First-principles data

Q: What does r²SCAN give for Ti2AlC (R-3m)?
A: The resistivity times mean free path along worst axis is 64.9 ×10⁻¹⁶ Ω m².

Task: estimate the r²SCAN result for ZrNbB3 (Cmcm).
Answer: resistivity times mean free path along worst axis 25.4 ×10⁻¹⁶ Ω m²

Task: estimate the r²SCAN result for FeNiSb4 (P2/m).
Answer: resistivity times mean free path along worst axis 104 ×10⁻¹⁶ Ω m²

Task: estimate the r²SCAN result for AuCo3Si6 (R-3m, No. 166).
Answer: resistivity times mean free path along worst axis 48.8 ×10⁻¹⁶ Ω m²

Q: What does r²SCAN give for CaNi6Sn6 (Immm)?
A: The resistivity times mean free path along worst axis is 24.9 ×10⁻¹⁶ Ω m².

Task: estimate the r²SCAN result for HfTi3N2 (Amm2).
Answer: resistivity times mean free path along worst axis 25.3 ×10⁻¹⁶ Ω m²

Task: estimate the r2SCAN+rVV10 result for CrIrTe4 (C2/m).
Answer: resistivity times mean free path along worst axis 50.3 ×10⁻¹⁶ Ω m²

Q: What does r²SCAN give for Pd4ScSn (C2/m, No. 12)?
A: The resistivity times mean free path along worst axis is 17.1 ×10⁻¹⁶ Ω m².

Q: What does r²SCAN give for Ti5Co2 (C2/c)?
A: The resistivity times mean free path along worst axis is 60.6 ×10⁻¹⁶ Ω m².

Task: estimate the r²SCAN result for ScSn (I41/amd).
Answer: resistivity times mean free path along worst axis 36.8 ×10⁻¹⁶ Ω m²

Q: What does r²SCAN give for AlGePd5 (P4/mmm, No. 123)?
A: The resistivity times mean free path along worst axis is 16.2 ×10⁻¹⁶ Ω m².

Q: What does r²SCAN give for BaPdSi2 (Pmmn)?
A: The resistivity times mean free path along worst axis is 251 ×10⁻¹⁶ Ω m².